First-principles data

compound	space group	functional	maximal altermagnetic spin-splitting energy [eV]	mean altermagnetic spin-splitting energy ⟨ΔE⟩ [eV]	stabilization energy of the best altermagnetic state over the best non-altermagnetic state [meV per magnetic atom]
BiRuO3(OH)2	#9	r2SCAN	0.42	0.097	4.0